DFT results

Task: estimate the HSE06 with spin-orbit coupling result for TlBiSe2 (R-3m).
Answer: signed inversion gap at the HSE06 level (positive if normal, negative if inverted) -0.13 eV, HSE06+SOC band gap 0.13 eV and topological gap (HSE06) 0.13 eV